trigonal RbScVBr₆ in P3̄1c / r2SCAN+U+rVV10 / effective mass of electrons: 28.00 mₑ
trigonal Ru₂AlSi₂ in P3̄m1 / AM05 / lowest Γ-point phonon frequency excluding acoustic modes (imaginary reported as negative): 138.2 cm⁻¹
trigonal Na₂PtC₂ in P3̄m1, T = 300 K / r²SCAN / upper cut-off frequency enclosing 50% of the integrated spectral thermal conductivity κ(ω): 61 cm⁻¹ / upper cut-off frequency enclosing 90% of the integrated spectral thermal conductivity κ(ω): 487 cm⁻¹
trigonal La₂Ag₆In in P3̄m1 / r²SCAN / average partial charge on lanthanum by Bader partitioning: 1.51 e / average partial charge on silver by Bader partitioning: -0.48 e / average partial charge on indium by Bader partitioning: -0.16 e
triclinic Pb₇ZnGa₁₆Te₁₆Se₁₆ in P1 / GGA-PBEsol / compression modulus: 29 GPa
monoclinic Ni(NO₃)₂·2H₂O in P2₁/c / r2SCAN+U+rVV10 / minimum H–O interatomic distance: 0.97 Å / minimum N–O interatomic distance: 1.22 Å / minimum Ni–O interatomic distance: 2.02 Å
rhombohedral GdAuS₂ in R3̄m / r2SCAN+rVV10 / energy above the ground-state hull: 112 meV/atom / crystal binding energy relative to isolated atoms: 4.98 eV atom⁻¹ / density ρ: 6.42 g/cm^3 / heat of formation with spin-orbit effects included: -1.399 eV atom⁻¹
tetragonal Ta₂Cr in I4/mmm / DFT-LDA / elastic Debye temperature θD: 265.7 K
a-ZrO₂/PtRe interface / r2SCAN with HSE06 band edges (remark: a learned potential made the glass; doubtful) / barrier height ΦBp: 3.307 eV
monoclinic PbGaCl₃ in C2/m / r2SCAN shifted to the HSE06 gap + SOC / refractive index at 589 nm for light polarized at 6° to a: 2.19 / refractive index at 589 nm for light polarized along b: 2.21 / principal refractive index at 589 nm (axis nearly normal to the ab plane): 2.24
Sr2YScSe4 in P2/m / r2SCAN+rVV10 / interband ε2 at 0.5 eV: 2.7 / interband ε2 at 0.75 eV: 1.9 / interband ε2 at 1 eV: 7.4 / interband ε2 at 1.25 eV: 4.7 / interband ε2 at 1.5 eV: 3.0 / interband ε2 at 2 eV: 1.6
TiPtSSe3 in Pm, -0.75% biaxial strain in the (100) plane / rVV10 / mean density of states in a window of roughly ±0.2 eV centred on EF: 0.089 states/eV per atom / energy relative to the unstrained structure: 0.992 meV/atom / mean in-plane normal stress in the tension-positive convention: -1.016 GPa
Ba2ScPd3Sb4 in P-4m2 / r2SCAN+rVV10 / spectral position of the reflectivity minimum: 630 nm / reflectance at the dip: 36 %
Ag3As in I4/mmm / r²SCAN / spectral position of the reflectivity minimum: 600 nm / reflectance at the dip: 52 %
orthorhombic Al₄N₃As in Pmm2 / PET-OMat-S (machine-learned potential) / cell volume per atom: 12.9 Å³/atom
hexagonal Hf₄AlAsN₂ in P6̄m2 / r²SCAN / mean imaginary dielectric constant ε₂ due to interband transitions at wavelengths of 800 to 2500 nm: 33
triclinic BaCu₂GeSeS₃ in P1 / r2SCAN + SOC (remark: The undoped crystal's own electrons and holes change the coefficient by 10 μV/K or more up to 10¹⁸ per cm³ at 900 K, and the second set's often at heavier doping and lower temperature too. Those values hang on the gap, and on giving electrons and holes the same relaxation time. r2SCAN usually makes a gap too narrow. HSE06 gives these bands a gap of 1.60 eV) / S (undoped, 600 K): -166 μV K⁻¹ / S (undoped, 900 K): -126 μV K⁻¹
tetragonal Zr₂Pt₂Au in P4/mbm / r²SCAN / optical absorption per unit volume of a small spherical particle in water between 400 and 700 nm: 14 μm²/μm³ / optical absorption per unit volume of a small spherical particle in water between 700 and 1350 nm: 6.3 μm²/μm³
rhombohedral MgHg₄Se₂Te₃ in R3m, in the CdHg₄Se₂Te₃ lattice / r²SCAN / lowest Γ-point phonon frequency excluding acoustic modes (imaginary reported as negative): 15.54 cm⁻¹
cubic FrCaBO₃ in P2₁3 / r²SCAN / cV(298 K): 0.334 kJ/(kg K)
Zr2TaNbGe2 in Immm, -1.5% biaxial strain in the (001) plane / GGA-PBEsol / lowest Γ-point phonon frequency excluding acoustic modes (imaginary reported as negative): 119.2 cm⁻¹
orthorhombic bismuthyl nitrate in Aem2 / r2SCAN+rVV10 / shear modulus G: 22 GPa / modulus of elasticity: 57 GPa
Cu₂Zn₀.₇₅Mn₀.₂₅SiS₄ in Pmn2₁, substitutionally disordered alloy / r²SCAN / average magnitude of the local Mn spin moment (atomic spheres): 4.15 Bohr magnetons
LaNiSiN in P4/nmm / HSE / mean density of states in a window of roughly ±0.4 eV centred on EF: 0.341 states/eV per atom
tetragonal NaCu₂PSe₄ in I4̄2m / HSE / calculated smallest valence-to-conduction band separation at the same k-point: 2.12 eV / calculated energy gap including spin-orbit interaction: 1.96 eV
monoclinic AgScV₂Te₄ in P2/m / Boltzmann equation in r2SCAN (remark: without scattering by spins) / ratio of largest to smallest principal lattice thermal conductivity at 300 K from the phonon Boltzmann equation at the r²SCAN level: 1.48 / κ_lat along the lowest-conductivity axis (T = 300 K, BTE, r²SCAN): 0.76 W/m·K / average κL at 300 K (BTE, r2SCAN): 0.94 W/m·K
rhombohedral LaAlO₃ (112̄0)/Y₂O₃ (110) heterostructure / r2SCAN+rVV10 with HSE06 band edges / valence band offset ΔEv (positive if lower in the substrate): 0.23 eV / conduction band offset ΔEc (positive if lower in the substrate): -0.21 eV
rhombohedral HfZr₂NbZn₈ in R3m / r²SCAN (remark: metallic, and in good metals electrons carry most of the heat) / Pugh's ductility index (B/G): 1.58 / vl: 5.21 km/s / transverse speed of sound: 3.05 km/s / average speed of sound: 3.38 km/s / θ_Debye: 400 K / theoretical minimum κL: 0.99 W/m·K
monoclinic bismuth nickel manganese oxide in C2/c / r2SCAN+U / linear pressure coefficient of Eg: 24.2 meV/GPa / calculated volumetric deformation potential of the energy gap: -3.26 eV / calculated V(∂Eg^dir/∂V): -3.24 eV / log-log slope of magnetic moment versus volume: 0.26 / bulk modulus of elasticity: 135 GPa
tetragonal Cu₂PdAlSe₄ in I4̄2m / r²SCAN / principal EFG component Vzz at the Cu site: -0.53 ×10²¹ V/m² / (Vxx − Vyy)/Vzz at the Cu site: 0.00 / magnitude of CQ(Cu): 2.82 MHz / highest pure quadrupole resonance frequency of copper: 1.41 MHz / principal EFG component Vzz at the Al site: -0.54 ×10²¹ V/m² / (Vxx − Vyy)/Vzz at the Al site: 0.00
trigonal K₃ThU₂O₉ in P3m1 / r2SCAN+U / energy above the ground-state hull: 52 meV/atom / density ρ: 6.46 g/cm^3
rhombohedral Bi₆ZrO₁₂ in R3̄, (101̄0) face / r²SCAN / surface energy γ: 0.24 J/m2